BaInI2Cl [P-6m2] / r2SCANh / net moment 0.00 μB per atom
BaSrPt2P2 [P-3m1] / r2SCAN+rVV10 / net moment 0.00 μB per atom
TlCdSbTe3 [R3m] / r2SCAN+rVV10 / net moment 0.00 μB per atom
Mn3FeIr6 [P4/mmm] / DFT (r2SCAN) / net moment 0.00 μB per atom
Ba2HfSnO6 [Fm-3m] / DFT (PBEsol) / net moment 0.00 μB per atom
AgCrOF2 [Pmma] / DFT (PBE) / net moment 0.00 μB per atom
BaMg2P2 [P-3m1] / r2SCAN+rVV10 / net moment 0.00 μB per atom
Li2Ni2TiO5 [C2/m] / DFT (r2SCAN) / net moment 0.00 μB per atom
Ho2Ni3Ge [R-3m] / DFT (r2SCAN) (remark: 4f moments left out) / net moment 0.00 μB per atom
Ti3WC4 [R-3m] / DFT (r2SCAN) / net moment 0.00 μB per atom
Y3AlS6 [R3] / DFT (r2SCAN) / net moment 0.00 μB per atom
BaAu8As [Immm] / DFT (r2SCAN) / net moment 0.00 μB per atom